Calculations on AuIrLaGe2 [P4/nmm] with r²SCAN yield a free-carrier plasma frequency of 4.72 eV, a r.m.s. Fermi speed of 5.90 ×10⁵ m/s, a ρλ of 13.7 ×10⁻¹⁶ Ω m², a smallest principal plasma frequency of 3.46 eV, a maximum plasma frequency of 5.23 eV and a resistivity–mean free path product along the best axis of 11.6 ×10⁻¹⁶ Ω m².
With HSE06 + spin-orbit coupling, we obtain for MoSeS (molybdenum sulfide selenide) [P-6m2] a ni at 600 K of 1e+16 cm⁻³ and a ni at 900 K of 4.1e+17 cm⁻³.
Calculations on AlLiNa2H6 [Fm-3m] with r²SCAN yield a ΔE_hull of 0.0 meV per atom, an atomisation energy per atom of 2.44 eV/atom and a volumetric mass density of 1.47 g/cc. Measurements on it find a density of 1.405 g/cm³.
Calculations on Hf3VGa2N2 [P3m1] with r²SCAN yield a C11 of 294 GPa, a C12 of 91.4 GPa, a C13 of 110 GPa, a C33 of 264 GPa, a C44 of 126 GPa and a C14 of 4.6 GPa.